Simulation summary

Calculations on CdCr2GeO6 (space group R3) (on the lattice of CdCr2SnO6) with hybrid DFT (HSE06) yield a total magnetic moment per atom of 0.60 μB/atom.

With r²SCAN+U, we obtain for NiNpMoO6 (space group P-31c) a total magnetic moment per atom of 0.11 μB/atom.

Calculations on tetragonal Ti5MoAl2 (space group I4/mmm) with DFT (r2SCAN) yield a total magnetic moment per atom of 0.00 μB/atom.

Calculations on MoCoNi2Al2 (space group I4/mmm) with DFT (r2SCAN) yield a total magnetic moment per atom of 0.28 μB/atom.

With DFT (r2SCAN), we obtain for La4Zn3Bi8 (space group I-42m) a total magnetic moment per atom of 0.00 μB/atom.

With DFT (r2SCAN), we obtain for orthorhombic Cd2ZnS3 (space group Cmc2_1) a total magnetic moment per atom of 0.00 μB/atom.

Calculations on tetragonal CaCuPdF6 (space group P4_2nm) with DFT (r2SCAN) yield a total magnetic moment per atom of 0.00 μB/atom.

With DFT (r2SCAN), we obtain for FeCo4Ni8 (space group C2/m) a total magnetic moment per atom of 1.22 μB/atom.